Computed values

r²SCAN + spin-orbit coupling gives Al6Ga2Mn (No. 189) a hardness parameter κ of 2.26, a theoretical (BH)_max of 10 kJ/m³ and a μ₀M_spin of 0.22 T.
r²SCAN + spin-orbit coupling predicts that Co3Fe5 (No. 47) has a hardness parameter κ of 0.11 and a μ₀M_spin of 2.45 T.